Simulation summary

With PBEsol, we obtain for Ba4SrAu2S7O (Cm) (-1.5% biaxial strain in the (100) plane) a lowest zone-center optical phonon frequency (negative if imaginary) of 28.68 cm-1.
With PET-MAD-S 1.6 (machine-learned potential), we obtain for Ta3In2Te6 (R32, #155) a lowest zone-center optical phonon frequency (negative if imaginary) of 31.39 cm-1.
Calculations on Cd2SiTe4 (I-42m, #121) with PBEsol yield a lowest zone-center optical phonon frequency (negative if imaginary) of 43.07 cm-1, an average ε∞ of 8.786, an orientationally averaged refractive index in the long-wavelength limit of 2.964 and a birefringence Δn (ne − no) of -0.023.
Calculations on W3MoS3Se5 (P3m1, #156) (ε_biax = +1% in the (0001) plane) with r2SCAN+D3(BJ) yield a lowest zone-center optical phonon frequency (negative if imaginary) of 16.43 cm-1.
With LDA, we obtain for W3V (P4/mmm) a lowest zone-center optical phonon frequency (negative if imaginary) of 156.1 cm-1.
With PET-OMAD-S (machine-learned potential), we obtain for CuGeAsTe (R3m) a lowest zone-center optical phonon frequency (negative if imaginary) of 39.96 cm-1.
With PET-OMAD-S (machine-learned potential), we obtain for HgCuSe2 (P3m1, #156) a lowest zone-center optical phonon frequency (negative if imaginary) of 18.39 cm-1.
With r²SCAN, we obtain for GaAl3AsSb3 (P3m1, #156) (-1.2% uniaxial deformation along [0001]) a lowest zone-center optical phonon frequency (negative if imaginary) of 43.50 cm-1.
Calculations on WPt2 (Immm) (-2.25% uniaxial strain along [100]) with HSE06 yield a lowest zone-center optical phonon frequency (negative if imaginary) of 113.5 cm-1.
Calculations on B19 VPt (Pmma, #51) with HSE06 yield a lowest zone-center optical phonon frequency (negative if imaginary) of -42.66 cm-1.
Calculations on K2GaH5 (P4/mmm, #123) (lattice fixed to that of K2AlH5) with PBEsol yield a lowest zone-center optical phonon frequency (negative if imaginary) of 91.23 cm-1.
Calculations on Ag2TeI4 (I4/m) with r²SCAN yield a lowest zone-center optical phonon frequency (negative if imaginary) of 32.63 cm-1.
Calculations on Ge4SO7 (R3, #146) with MACE-MPA-0 (machine-learned potential) yield a lowest zone-center optical phonon frequency (negative if imaginary) of 51.69 cm-1.
Calculations on Y2AsN (P4/mmm, #123) (pressurized to 10 GPa) with LDA yield a lowest zone-center optical phonon frequency (negative if imaginary) of -127.5 cm-1.
Calculations on CdHgSe2 (P3m1, #156) with PBEsol yield a lowest zone-center optical phonon frequency (negative if imaginary) of 20.49 cm-1.
With PET-OMAD-S (machine-learned potential), we obtain for Hg6S2SeTe3 (Pmmm, #47) a lowest zone-center optical phonon frequency (negative if imaginary) of -79.14 cm-1.
With r²SCAN, we obtain for Hg2Cd2S3Se (P3m1) a lowest zone-center optical phonon frequency (negative if imaginary) of 21.04 cm-1, a lattice thermal conductivity (κxx + κyy + κzz)/3 at 300 K of 1.554 W m-1 K-1, a κL perpendicular to c at 300 K of 1.766 W m-1 K-1, a c-axis lattice thermal conductivity at 300 K of 1.131 W m-1 K-1 and a directionally averaged lattice thermal conductivity at 300 K without isotope scattering of 1.568 W m-1 K-1.
Calculations on C6H2B2F2Se4 (P-1, #2) with r2SCAN+D3(BJ)-ATM yield a lowest zone-center optical phonon frequency (negative if imaginary) of 29.48 cm-1, an average ε∞ of 3.455 and an orientationally averaged refractive index in the long-wavelength limit of 1.859.
With GFN1-xTB (tight binding), we obtain for Pt16ZrBi (C2/m) a lowest zone-center optical phonon frequency (negative if imaginary) of 40.18 cm-1.
With PBEsol, we obtain for K2RbBiF6 (R3) (+2% biaxial strain in the (11-20) plane) a lowest zone-center optical phonon frequency (negative if imaginary) of 74.48 cm-1, an average ε∞ of 2.174 and an orientationally averaged refractive index in the long-wavelength limit of 1.474.
With LDA, we obtain for Hf2WCu (P4/mmm) a lowest zone-center optical phonon frequency (negative if imaginary) of 96.01 cm-1.
Calculations on Zr2CdZn6 (P6/mmm, #191) with PBEsol yield a lowest zone-center optical phonon frequency (negative if imaginary) of 80.51 cm-1.
Calculations on Sc2TiSiC (P4/mmm) (on the lattice of Sc2TiGaC) with PBEsol yield a lowest zone-center optical phonon frequency (negative if imaginary) of 123.7 cm-1.
With PBEsol, we obtain for KLuS2 (R-3m, #166) a lowest zone-center optical phonon frequency (negative if imaginary) of 98.98 cm-1, a lattice thermal conductivity (κxx + κyy + κzz)/3 at 300 K of 4.898 W m-1 K-1, a κL perpendicular to c at 300 K of 5.971 W m-1 K-1, a c-axis lattice thermal conductivity at 300 K of 2.751 W m-1 K-1 and a directionally averaged lattice thermal conductivity at 300 K without isotope scattering of 4.924 W m-1 K-1.